First-principles data

FK₂RbSe (P4/mmm, no. 123) by r2SCAN+rVV10 -> electrons per atom (filled shells, Rb 4p) 6.0, band centre from the valence band top (filled shells, Rb 4p) -10.75 eV, electrons per atom (filled shells, K 3p) 6.0, band centre from the valence band top (filled shells, K 3p) -13.85 eV, electrons per atom (filled shells, Se 4p) 5.4, band centre from the valence band top (filled shells, Se 4p) -0.50 eV
Mg3In2Ga4 (C2/c) by r2SCAN meta-GGA -> plasma frequency 5.83 eV, rms Fermi velocity 8.59 ×10⁵ m/s, resistivity times mean free path 13.6 ×10⁻¹⁶ Ω m², lowest plasma frequency 5.26 eV, highest plasma frequency 6.21 eV, resistivity times mean free path along best axis 12.2 ×10⁻¹⁶ Ω m²
BaP₂Si₂ (P4₂mc, no. 105), phosphorus-site arsenic, in the growth that favours it most by r2SCAN with HSE06 band edges -> formation energy with Fermi level in mid gap 0.10 eV
AlCoRuZr (F4̄3m, no. 216) by DFT (PBEsol) -> computed band gap 0.00 eV
AlNb0.1Ta0.9O4 (C2/m), random alloy by HSE06 hybrid DFT -> computed band gap 5.46 eV
Ba2Pd2Au (Immm) by r2SCAN meta-GGA -> field gradient Vzz (Ba) 7.28 ×10²¹ V/m², field gradient's asymmetry (Ba) 0.73, quadrupole coupling size (Ba) 41.6 MHz, highest NQR line (Ba) 22.5 MHz, field gradient Vzz (Pd) 14.7 ×10²¹ V/m², field gradient's asymmetry (Pd) 0.46
BiCl₆K₂Na (P2₁/c, no. 14) by r2SCAN+rVV10 -> energy above hull 18 meV/atom, cohesive energy 3.22 eV/atom, density 3.09 g/cm³, formation energy with spin-orbit coupling -1.835 eV/atom
Cu₁₂Sr₂Zn₅ (R3̄m, no. 166) by r2SCAN meta-GGA -> reflectance (450 nm) 63 %, reflectance (550 nm) 72 %, reflectance (633 nm) 81 %, reflectance (650 nm) 82 %
K₂Te (potassium telluride) (P4/nmm, no. 129) by DD-RSH-CAM -> computed band gap 3.33 eV
AlLa₅Te₄ (I4/m, no. 87) by r2SCAN+rVV10 -> absorption of a small sphere in water (400 to 700 nm) 19 μm²/μm³, absorption of a small sphere in water (700 to 1350 nm) 12 μm²/μm³
Ga₃RuTm (Pm3̄m, no. 221) by r2SCAN meta-GGA -> phonon energy below which half of the resistivity at 77 K lies 12 meV
RbBi(SCN)4 (P21212) by HSE06 hybrid DFT -> electronic permittivity 3.85, refractive index 1.96, birefringence 0.331, reflectance below the gap 0.105, electronic polarisability 33.7 Å³ per formula unit
Ag₂Ba₂O₂Se₂Zn (Cmce, no. 64), positive charge carriers (holes) by r2SCAN + SOC -> highest power factor over relaxation time (300 K) 5.4 ×10¹⁰ W/(m K² s), highest power factor over relaxation time (600 K) 16 ×10¹⁰ W/(m K² s), highest power factor over relaxation time (900 K) 26 ×10¹⁰ W/(m K² s)
Li₅NaSn₄ (R3m, no. 160) by r2SCAN meta-GGA -> computed band gap with spin-orbit coupling 0.00 eV
GaRhTa (Pnma, no. 62) by HSE06 hybrid DFT -> density of states within about 0.4 eV of the Fermi level 0.443 states/eV per atom
AgCoF₅ (C2/c, no. 15) by r2SCAN+U -> net magnetic moment 0.00 μB per atom
BaHgSe2 (Pmc21), Se on Hg's site, site 2b at 0.5 0.35 0.84 by r2SCAN+rVV10 with HSE06 band edges (remark: further charges may be stable) -> zero phonon line (electron capture at charge +1) 1.04 eV, relaxation energy (electron capture at charge +1) 0.42 eV, mean phonon energy (electron capture at charge +1) 16 meV, classical barrier to nonradiative capture (electron capture at charge +1) 0.22 eV, emission peak if radiative (electron capture at charge +1) 0.61 eV, emission width at 300 K (electron capture at charge +1) 0.35 eV
Al₇As₅Sb₂ (Imm2, no. 44) by r2SCAN meta-GGA -> lattice constant a 4.117 Å, lattice constant b 28.90 Å, lattice constant c 5.799 Å
Ag₂AuSn₄ (C2/m, no. 12), -1.5% biaxial strain in the (001) plane by r2SCAN meta-GGA -> longest distance from Au to its first shell of neighbours 2.984 Å, strain normal to the (001) plane 1.758 %
Th(SO4)(TeO3) (P21/c) by r2SCAN meta-GGA -> r2SCAN gap without the coupling 4.79 eV
GaS₃Tb₄ (Pm3̄m, no. 221) by r2SCAN meta-GGA -> volume 22.3 Å³ per atom
CoNi2Ga2Ge (Ama2) by phonons alone in r2SCAN, at 300 K -> mean free path of electrons at 300 K in r2SCAN, with any correction for spin-orbit coupling 12.1 nm, phonon-limited resistivity at 300 K in r2SCAN, with any correction for spin-orbit coupling 13.05 μΩ cm
CdCoPu2O8 (Cmmm) by r2SCAN+U -> formation energy -2.29 eV per atom
Dy₃Na₄PuS₈ (R3̄m, no. 166) by r2SCAN meta-GGA -> sizes of spin moments without 4f moments (with spin-orbit coupling, Pu) 4.54 μB, net spin moment without 4f moments (with spin-orbit coupling) 4.85 μB per formula unit